First-principles data

PBEsol+D3 predicts that GaBP2 [P3m1] has a cell volume V (Z = 1) of 62.56 Å³.

r2SCAN+U+rVV10 gives V$_6$O$_5$F$_{19}$ [P1] a cell volume V (Z = 1) of 367.8 Å³ and a volume per atom of 12.26 Å³.

DFT-LDA gives the palladium tin antimonide PdSnSb$_2$ [R3m] a cell volume V (hexagonal axes) of 351.0 Å³, a number of atoms in the cell of 12 and a volume per atom of 29.25 Å³.

GGA-PBE gives H$_2$Si$_3$O$_5$ [I-4] a cell volume V (Z = 4) of 1012 Å³.

r2SCAN+U+rVV10 predicts that the francium lithium molybdenum bromide Fr$_2$LiMoBr$_6$ [Fm-3m] has a cell volume V (Z = 4) of 1257 Å³ and a volume per atom of 31.42 Å³.

r²SCAN gives MgNiPtZn [F-43m] a cell volume V (Z = 4) of 218.6 Å³ and a volume per atom of 13.66 Å³.

r2SCAN+rVV10 predicts that the lanthanum osmium chloride LaOsCl [P-3m1] has a cell volume V (Z = 2) of 161.3 Å³ and a volume per atom of 26.89 Å³.

r²SCAN predicts that Np3Ir4Ge4 [Immm] has a cell volume V of 405.7 Å³, a number of formula units Z of 2 and a volume per atom of 18.44 Å³.

r2SCAN+U predicts that CsV$_2$P$_5$O$_{16}$ [Pc] has a cell volume V (48 atoms) of 682.6 Å³.

PET-OMAD-S (machine-learned potential) gives the Sr-Mg compound SrMg$_2$ [Cmcm] a cell volume V (12 atoms) of 370.2 Å³ and a volume per atom of 30.85 Å³.

r²SCAN gives NbRuPt [Cmcm] a cell volume V (Z = 4) of 186.1 Å³.

r2SCAN+rVV10 predicts that C$_7$H$_{10}$O$_4$S$_2$ [Cc] has a cell volume V (Z = 4) of 921.8 Å³.

GGA-PBE predicts that BiGaPAs [P3m1] has a cell volume V (4 atoms) of 114.4 Å³.

GGA-PBE gives the Ca-Ni-Ag compound CaNi$_2$Ag [I4$_1$/amd] a cell volume V (Z = 8) of 579.5 Å³.

GGA-PBE gives Ho2Pt7NiSi [Amm2] a cell volume V (22 atoms) of 394.7 Å³.

GGA-PBE gives the Co-Rh-Al compound Co$_3$RhAl$_4$ [Im-3m] a cell volume V of 194.4 Å³, a number of formula units Z of 2 and a volume per atom of 12.15 Å³.

r2SCAN+U predicts that ilmenite-type manganese metastannate has a cell volume V (hexagonal axes) of 363.0 Å³ and a number of formula units Z of 6.

optPBE-vdW predicts that the Ir-Rh-Zn compound IrRh$_2$Zn [I4/mmm] has a cell volume V of 113.8 Å³, a number of atoms in the cell of 8 and a volume per atom of 14.23 Å³.

GGA-PBEsol gives HgGaSbTe [R3m] (remark: doubtful: it relaxed to a cell whose proportions differ from the given one's by over 8%) a cell volume V (hexagonal axes, Z = 3) of 375.8 Å³.

r²SCAN gives BaHAt [P4/nmm] a cell volume V (6 atoms) of 186.0 Å³ and a volume per atom of 31.01 Å³.

BEEF-vdW predicts that the yttrium aluminum hafnium nitride YAlHfN$_2$ [C2/m] has a cell volume V of 282.7 Å³, a number of formula units Z of 4 and a volume per atom of 14.14 Å³.

CHGNet 0.3.0 (machine-learned potential) gives the magnesium zinc oxide Mg$_4$Zn$_3$O$_7$ [R3m] a cell volume V (hexagonal axes, Z = 3) of 414.0 Å³.

rVV10 gives H$_3$OCl [R3m] (remark: doubtful: two programs disagree under rVV10) a cell volume V (hexagonal axes) of 169.3 Å³ and a number of atoms in the cell of 15.

PET-MAD-S 1.6 (machine-learned potential) gives InBiGaAlSb$_4$ [I-4] a cell volume V (Z = 2) of 546.4 Å³.

r2SCAN+rVV10 predicts that the calcium vanadium fluoride CaV$_2$F$_{12}$ [P-1] has a cell volume V (15 atoms) of 198.5 Å³.

r2SCAN+rVV10 gives the zinc tin chloride ZnSnCl$_6$ [P312] a cell volume V of 177.4 Å³ and a number of atoms in the cell of 8.

SevenNet-0 (machine-learned potential) predicts that the copper cadmium oxide Cu$_2$CdO$_4$ [R3m] has a cell volume V (hexagonal axes) of 497.1 Å³, a number of formula units Z of 6 and a volume per atom of 11.84 Å³.

SOGGA gives the Rb-Ca-Mg-Bi compound Rb$_2$CaMgBi$_2$ [P-4m2] a cell volume V of 227.0 Å³ and a number of formula units Z of 1.

PBE+D3(BJ) gives HfSeS [P-3m1] a cell volume V (12 atoms) of 275.5 Å³.

MACE-MPA-0 (machine-learned potential) gives Be3CdS2Te2 [R3m] a cell volume V (hexagonal axes) of 521.0 Å³, a number of formula units Z of 3 and a volume per atom of 21.71 Å³.

r²SCAN gives the Sr-Rh-Bi compound Sr$_4$RhBi [C2/c] a cell volume V of 893.3 Å³ and a number of atoms in the cell of 24.

r²SCAN gives the strontium gallium germanide Sr$_6$GaGe [P-6] a cell volume V (8 atoms) of 308.3 Å³.